With PET-MAD-S 1.6 (machine-learned potential), we obtain for Rh2Ni2Mg3In (Fmmm) (-3% biaxial strain in the (100) plane) a volume of 14.2 Å³/atom.
Calculations on MgIn2HfN4 (P2/m) with SOGGA yield a volume of 11.7 Å³/atom.
Calculations on In₂GaN₃ (Cmc2₁) with GFN1-xTB (tight binding) yield a volume of 15.7 Å³/atom.
With r2SCAN+rVV10, we obtain for Li₂MgPaTe₄ (P2/m) a volume of 27.5 Å³/atom.
With r2SCAN, we obtain for Nb₄Fe₂In₅ (P2/m) a volume of 18.7 Å³/atom.
Calculations on Mg3PdIn (C2/m) with r2SCAN yield a volume of 20.6 Å³/atom.
With r2SCAN+U, we obtain for Ba₂CoTeO₆ (C2/m) a volume of 14.0 Å³/atom.
Calculations on Ba₄Mg₂Cd₂SbAs₃F₄ (Cmm2) with r2SCAN yield a volume of 24.0 Å³/atom.